DFT results

Crystal & Space group & Case & Method & Remark & Result \\
\hline
cubic ZnS(100)/β-In2S3(001) stack & - & - & r2SCAN+rVV10 & - & interface separation energy 0.79 J/m²; shortest nearest-neighbor distance across the interface 2.42 Å; interfacial dipole -0.05 eV \\
tetragonal VMnB4 & I-4m2, No. 119 & - & r²SCAN & - & first-neighbor distance r(B–B) 1.73 Å; Mn–B nearest-neighbor distance 2.29 Å; V–B nearest-neighbor distance 2.29 Å \\
tetragonal NbRhPt2 & P4/mmm, No. 123 & - & r²SCAN & - & bare plasma frequency ωpl 3.06 eV; Fermi-surface rms average of vF 4.31 ×10⁵ m/s; resistivity–mean free path product (ρλ) 26.7 ×10⁻¹⁶ Ω m²; minimum unscreened plasma frequency 2.89 eV; Drude plasma energy (maximum over directions) 3.38 eV; electrical resistivity times electron mean free path (ρ·λ) for transport along the best axis 22.6 ×10⁻¹⁶ Ω m² \\
monoclinic Ba2ZnSi & P21/m, No. 11 & - & r²SCAN & - & calculated bandgap energy 0.0 eV \\
Fd-3m MgAl2O4(100) on P-4m2 InGaAs2(112) [zincblende (110)], fit 4 & - & - & r2SCAN+rVV10 & - & shortest nearest-neighbor distance across the interface 1.91 Å \\
rhombohedral In2TeS & R3m, No. 160 & - & the study of doping limits (r2SCAN+rVV10, against HSE06's band edges) & - & p-type doping limit above the VBM -0.30 eV \\
rhombohedral Cs2BaP2O6 & R-3m, No. 166 & - & r²SCAN & - & conduction-band effective mass parallel to the ab plane 0.61 mₑ; electron effective mass along the c axis 0.53 mₑ \\
Zr2TaAl2 & P4/mbm & - & r²SCAN & - & average volume per atom 19 Å³ per atom \\
orthorhombic Sr2ScAlO5 & Cmc21, No. 36 & T = 600 K & r²SCAN & - & median group velocity vg of the heat carriers in the direction of maximum thermal conductivity 2.3 km/s; median phonon scattering time for heat-carrying modes in the direction of best heat conduction 1.5 ps \\
orthorhombic AgTaO(SeO3)2 & Cmcm, No. 63 & holes & HSE06 with spin–orbit coupling & The holes are so heavy that they may hop rather than move in bands, which the calculation assumes & Seebeck coefficient α for a doping density of 1e+18/cm³ at 900 K 812 μV K⁻¹; Seebeck coefficient α for a doping density of 1e+19/cm³ at 900 K 613 μV K⁻¹; Seebeck coefficient α for a doping density of 1e+20/cm³ at 900 K 414 μV K⁻¹; Seebeck coefficient α for a doping density of 1e+21/cm³ at 900 K 211 μV K⁻¹ \\
Na3Mn2PaTe6 & C2/m & - & r2SCAN+rVV10 & - & average volume per atom 29 Å³ per atom \\
rhombohedral barium hexafluorostannate (BaSnF6) & R-3, No. 148 & holes & r2SCAN with spin–orbit coupling & The holes are so heavy that they may hop rather than move in bands, which the calculation assumes & Seebeck coefficient α for a doping density of 1e+18/cm³ at room temperature 881 μV K⁻¹; Seebeck coefficient α for a doping density of 1e+19/cm³ at room temperature 683 μV K⁻¹; Seebeck coefficient α for a doping density of 1e+20/cm³ at room temperature 484 μV K⁻¹; Seebeck coefficient α for a doping density of 1e+21/cm³ at room temperature 286 μV K⁻¹ \\
Nb0.75Mo0.25 & Im-3m & random alloy & r²SCAN & - & average volume per atom 17 Å³ per atom \\
RbThSe2Cl & P21/m & - & r2SCAN+rVV10 shifted to the HSE06 gap & - & principal refractive index at 589 nm (6° from a) 2.06; refractive index at 589 nm nearly normal to the ab plane 2.18; refractive index nb at 589 nm 2.36 \\
tetragonal germanium disulfide (GeS2) & I-42d, No. 122 & chlorine on the sulfur site & r2SCAN with HSE06 band edges & - & number of unpaired spins in charge state +1 0.00; number of unpaired spins in charge state 0 1; number of unpaired spins in charge state -1 0.00 \\
Ce9YO20 & P-1 & - & r²SCAN & - & Ce-5d N(EF) per eV per Ce atom 0.019; Ce-4f N(EF) per eV per Ce atom 0.16; Y-4d N(EF) per eV per Y atom 0.045; O-2p N(EF) per eV per O atom 0.68 \\
trigonal PbMg2Cl6 & P-31m, No. 162 & - & r2SCAN+rVV10 & - & density of states effective mass for electrons 4.0 mₑ; 300 K effective density of conduction-band states NC 2e+20 cm^-3; ΔE to next CB 0.00 eV; effective mass (holes) 1.3 mₑ; DOS effective mass m*_DOS (holes) 1.9 mₑ; valence-band effective DOS at room temperature 6.7e+19 cm^-3 \\
orthorhombic zirconia (ZrO2) & Pca21, No. 29 & holes & r2SCAN with spin–orbit coupling & - & Seebeck coefficient α for a doping density of 1e+18/cm³ at 900 K 826 μV K⁻¹; Seebeck coefficient α for a doping density of 1e+19/cm³ at 900 K 627 μV K⁻¹; Seebeck coefficient α for a doping density of 1e+20/cm³ at 900 K 430 μV K⁻¹; Seebeck coefficient α for a doping density of 1e+21/cm³ at 900 K 242 μV K⁻¹ \\
triclinic C16H16Cl2N2O3 & P-1, No. 2 & - & r2SCAN+rVV10 shifted to the HSE06 gap & - & calculated energy difference ΔE (absorption onset minus band gap) 0.03 eV; photon energy hν at the 10 per micron onset of direct absorption 3.63 eV; direct absorption coefficient at 589 nm 0.00 per μm \\
orthorhombic LaRhGe & Pnma, No. 62 & - & r²SCAN & - & crystallographic density Dx 8.52 g/cm^3; energy relative to competing phases 31 meV atom⁻¹; cohesive energy 5.37 eV atom⁻¹; DOS at EF 0.30 per eV per atom \\
tetragonal HgZnTe2 & P-4m2, No. 115 & - & r2SCAN+rVV10 & - & upper limit of the phonon spectrum 186 cm^-1; highest LO phonon frequency at Γ 186 cm^-1; average phonon frequency 105 cm^-1; ΘD from the first moment of the phonon DOS 202 K; width of the largest phonon bandgap 0 cm^-1; ZPVE 19.6 meV atom⁻¹ \\
orthorhombic PdBi2 & Cmce, No. 64 & - & r²SCAN & - & DOS near EF (about ±0.2 eV) 0.448 states/eV per atom \\
orthorhombic Sc3FeC4 & Immm, No. 71 & (001) surface plane, outermost layer Sc, subsurface 2 C & r²SCAN & - & surface energy 1.9 J/m² \\
trigonal Ti6Al2N & P-3m1, No. 164 & (10-11) surface plane, outermost layer 2 Ti, subsurface TiAl & r²SCAN & - & surface energy 2.3 J/m² \\
orthorhombic CsBa(BH4)3 & P21212, No. 18 & - & r²SCAN & - & convex hull distance ΔE_hull 0.0 meV atom⁻¹; cohesive energy 3.37 eV atom⁻¹; crystallographic density Dx 2.47 g/cm^3 \\
orthorhombic Na2MgZnSb2 & Ibam, No. 72 & - & HSE06 & - & calculated bandgap energy 1.0 eV \\
triclinic MgZr6N & P-1, No. 2 & - & r²SCAN & - & interband imaginary permittivity ε″ at 0.5 eV 67; interband imaginary permittivity ε″ at 0.75 eV 53; interband imaginary permittivity ε″ at 1 eV 41; interband imaginary permittivity ε″ at 1.25 eV 33; interband imaginary permittivity ε″ at 1.5 eV 27; interband imaginary permittivity ε″ at 2 eV 20 \\
cubic Rb4SnS4 & P-43n, No. 218 & - & r2SCAN+rVV10 & - & convex hull distance ΔE_hull 0.0 meV atom⁻¹; cohesive energy 3.37 eV atom⁻¹; crystallographic density Dx 3.23 g/cm^3; energy of formation including the spin-orbit interaction -1.249 eV atom⁻¹ \\
rhombohedral FrRb2Ag3P2 & R-3m, No. 166 & - & HSE06 & - & calculated bandgap energy 1.9 eV \\
tetragonal BaMnSi & P4/nmm, No. 129 & - & rVV10 & - & elastic stiffness constant C13 16.78 GPa; elastic stiffness constant C33 36.25 GPa; elastic stiffness constant C44 6.78 GPa; max. atomic spin moment ms 2.208 Bohr magnetons; Poisson's ratio from the Hill-averaged bulk and shear moduli 0.285; polycrystalline longitudinal sound velocity 3.326 km/s \\
CaIrO3 & Cmcm & - & r²SCAN & - & site-resolved spin magnetic moment of Ir 0.45 Bohr magnetons \\
tetragonal Nb2Ir2InBi & I-42d, No. 122 & - & r²SCAN & - & Bader partial charge averaged over Nb sites 1.37 e; Bader partial charge averaged over Ir sites -1.64 e; Bader partial charge averaged over In sites 0.40 e; Bader partial charge averaged over Bi sites 0.14 e \\